Crystal; Symmetry; System; Functional; Remark; Result
CsMnAs; P4/nmm; -; r2SCAN+rVV10 shifted to the HSE06 gap; -; "ordinary refractive index at 589 nm 3.39; refractive index at 589 nm for light polarized along c 3.03"
In2PSb; P-4m2; at 1.5 GPa; HSEsol; -; Fermi-surface average of v_F 11.28 10⁵ m/s
La4Bi2O; I4/mmm; -; r2SCAN+rVV10; metallic, and in good metals electrons carry most of the heat; "Pugh's ductility index (B/G) 2.20; longitudinal sound velocity 3.65 km/s; transverse wave speed c_T 1.94 km/s; mean acoustic wave velocity 2.17 km/s; T_D 209 K; theoretical minimum κ_L 0.44 W/(m·K)"
TiGaAl; I41/amd; -; r²SCAN; -; "occupation n_3d per Ti atom 3.1; E_F-referenced center of mass of the occupied Ti 3d partial DOS -1.86 eV; occupation n_4s per Ga atom 1.0; E_F-referenced center of mass of the occupied Ga 4s partial DOS -7.13 eV; occupation n_4p per Ga atom 2.3; E_F-referenced center of mass of the occupied Ga 4p partial DOS -3.71 eV"
MgAuZn2Ge; I4mm; -; PBEsol; -; cell volume per atom 17.4 Å³ per atom
Sc2AsSe; I41/amd; -; r²SCAN; -; net magnetic moment μ 0.00 μB/atom
Hf4InC2Se; P-6m2; -; r²SCAN; -; "abs. cross section per particle volume (small sphere in water, 400–700 nm) 17 μm²/μm³; abs. cross section per particle volume (small sphere in water, 700–1350 nm) 5.6 μm²/μm³"
Mg2CdZnTe4; I-4; -; PBEsol; -; bulk modulus 40 GPa
Li2ThN2; P-3m1; -; PBEsol; -; E_form -1.12 eV/atom
C4H14Cl4N2Pd; P21/c; -; r2SCAN+rVV10; -; "hole effective mass along [001] 1.3 m₀; m_h* along b 1.4 m₀"
La3TiAs5; P63/mcm; -; r²SCAN; -; "abs. cross section per particle volume (small sphere in water, 400–700 nm) 13 μm²/μm³; abs. cross section per particle volume (small sphere in water, 700–1350 nm) 4.6 μm²/μm³"
VMo4Si3; I4/mcm; -; r²SCAN; -; "shear modulus G 134 GPa; E-modulus 340 GPa; Poisson's ratio 0.27; mass density 7.76 g cm⁻³; incompressibility K 250 GPa; A_U 0.03"